Computed values

Crystal  Symmetry  Method  Remark  E_form [eV atom⁻¹]
skutterudite rhodium triarsenide  -  DFT (LDA)  -  -0.5
rhombohedral ordered Sb1.5P2As0.5Al  R3m, no. 160  hybrid DFT (HSE06)  doubtful: it includes the strain energy of another functional's geometry  -0.1
orthorhombic Ba2O5Y2  Ima2, no. 46  DFT-PBEsol  -  -3.2
HfZrSn2As2  P4mm  hybrid DFT (HSE06)  doubtful: it includes the strain energy of another functional's geometry  -0.6
LaIn3O6  P21/c  DFT (r2SCAN)  -  -2.3
rhombohedral HfLa2O6Sr  R-3, no. 148  SevenNet-l3i5 (machine-learned potential)  -  -3.3
Cs2TlTaO4  Imm2  DFT (r2SCAN)  -  -2.2
orthorhombic GeRhV  Pnma, no. 62  DFT (r2SCAN)  -  -0.5
monoclinic La10S27Y9  C2/m, no. 12  DFT (r2SCAN)  -  -2.5
monoclinic In5La4Ni2  P2/m, no. 10  DFT (r2SCAN)  -  -0.5
monoclinic Al4AsGaInN5  Cm, no. 8  DFT (LDA)  doubtful: it includes the strain energy of another functional's geometry  -0.9
cubic Ga3In2O12Y3  Ia-3d, no. 230  hybrid DFT (HSE06)  -  -2.6
ZrRh2Au  P4/mmm  hybrid DFT (HSE06)  -  -0.8
monoclinic CeGeNa2Te4  P2/m, no. 10  r²SCAN+rVV10  -  -1.0
rhombohedral Li6NpO6Rb  R-3m, no. 166  r²SCAN+U  -  -2.4
orthorhombic Ca3InPt3  Cmcm, no. 63  DFT (r2SCAN)  -  -1.0